Calculated properties

amorphous Al0.57Si0.26B0.17O1.63 by r2SCAN+rVV10 (remark: a learned potential made the glass) → ρ 2.666 g cm⁻³, Young modulus 99.385 GPa, ⟨CN_cation⟩ 4.132, average bond distance 1.708 angstrom, formation energy per atom -2.999 eV atom⁻¹
ordered Ta2.5Nb0.5W2 (No. 123) by r2SCAN → Fermi-level DOS projected onto Ta 5d orbitals (per eV per Ta atom) 0.64, Fermi-level DOS projected onto Nb 4d orbitals (per eV per Nb atom) 1.05, Fermi-level DOS projected onto W 5d orbitals (per eV per W atom) 0.80